Calculated properties

| crystal | functional | remark | computed Eg of the dielectric [eV] |
|---|---|---|---|
| a-Ca₀.₈Hf₀.₂O₁.₂/SiGe₃ | dielectric-dependent PBE0 | a learned potential made the glass; this method failed its lab check | 5.225 |